First-principles data

[derived from the RPA on the volume (on r²SCAN's orbitals)] Th2N2Te in #139: RPA partial density of Th = 7.01 g/cm³